Computed values

## LaAcMo2N6 (Pmc21)
r²SCAN+D4 results
magnetic moment: 0.00 μB/formula unit

## La3Sn (Pm-3m)
r²SCAN+rVV10 results
magnetic moment: 0.65 μB per formula unit

## Au2P3 (C2/m)
r²SCAN results
total magnetic moment: 0.00 μB per formula unit

## CeFe4Pd11 (C2/m)
r²SCAN results
remark: the magnetic order is undecided
net moment per formula unit: 16.23 μB

## NiCoCrNbO6 (R3)
r²SCAN+rVV10 results
magnetic moment: 4.0 μB/formula unit

## CsPtGe2Sb (I4mm)
r²SCAN+rVV10 results
total spin moment per formula unit: 0.00 μB

## BaPuBr6 (R-3)
r²SCAN+rVV10 results
net magnetic moment: 4.0 μB per formula unit

## CoRhPt4 (Cmmm)
LAK results
remark: another spin order may be lower
total spin moment: 5.11 μB/formula unit

## Lu2FeGa3 (P63/mmc)
GGA-PBE results
net magnetic moment: 0.00 μB per formula unit

## cubic Laves phase YFe2
vdW-DF-cx results
magnetic moment: 2.89 μB per formula unit

## HfZrBr4F2 (P2/m)
r²SCAN+rVV10 results
total magnetic moment per formula unit: 0.00 μB

## potassium disulfide (K2S2) (P-62m)
r²SCAN+rVV10 results
magnetic moment per formula unit: 0.00 μB

## MgGaAlO4 (P4122)
r²SCAN results
net moment: 0.00 μB/formula unit

## BaMn2S3 (Cmcm)
r²SCAN results
net moment: 0.00 μB/formula unit

## hexagonal delafossite copper scandium oxide
HSE results
total spin moment: 0.00 μB per formula unit

## Fe9Ge (C2/m)
r²SCAN results
magnetic moment per formula unit: 22.93 μB